Simulation summary

Formula & Space group & Method & Result \\
\hline
Ca2NiMnCm2O8 & Cm & r²SCAN+U shifted to the HSE06 gap & principal refractive index at 589 nm (4° from a) 2.32; n$_{b}$(589 nm) 2.41; refractive index (589 nm, nearly ⊥ ab plane) 2.43 \\
Li$_{2}$SrThSe$_{4}$ & P2/m & r²SCAN+rVV10 shifted to the HSE06 gap & principal refractive index at 589 nm (54° from a) 2.52; n$_{b}$(589 nm) 2.61; index of refraction at 589 nm for light polarized 33° from the c-axis 2.64 \\
Cs$_{2}$NpCl$_{4}$F$_{2}$ & C2/m & r²SCAN+rVV10 shifted to the HSE06 gap & refractive index at 589 nm for light polarized almost perpendicular to the bc plane 1.60; n$_{b}$(589 nm) 1.65; index of refraction at 589 nm for light polarized 5° from the c-axis 1.66 \\
RbK2TiBr6 & P1 & r²SCAN+U+rVV10 shifted to the HSE06 gap & principal refractive index at 589 nm (64° from a) 1.75; index of refraction at 589 nm for light polarized 21° from the c-axis 1.76; real part of the refractive index at 589 nm with the electric field 26° off the b axis 1.77 \\
Pa(SO$_{4}$)$_{2}$I & P$\bar{3}$m1 & r²SCAN shifted to the HSE06 gap + spin-orbit coupling & real part of the refractive index at 589 nm with the electric field perpendicular to c 1.92; refractive index for 589 nm light polarised parallel to the c-axis 2.04 \\
CsKLiCl3 & Cmcm & r²SCAN+rVV10 shifted to the HSE06 gap & index of refraction for a-polarized light (589 nm) 1.59; n$_{b}$(589 nm) 1.59; refractive index for 589 nm light polarised parallel to the c-axis 1.58 \\
Rb$_{2}$La$_{2}$IrO$_{7}$ & R$\bar{3}$c & r²SCAN shifted to the HSE06 gap & real part of the refractive index at 589 nm with the electric field perpendicular to c 2.52; refractive index for 589 nm light polarised parallel to the c-axis 2.34 \\
SrMg$_{2}$WN$_{4}$ & Pmn2$_{1}$ & r²SCAN shifted to the HSE06 gap & index of refraction for a-polarized light (589 nm) 2.31; n$_{b}$(589 nm) 2.30; refractive index for 589 nm light polarised parallel to the c-axis 2.30 \\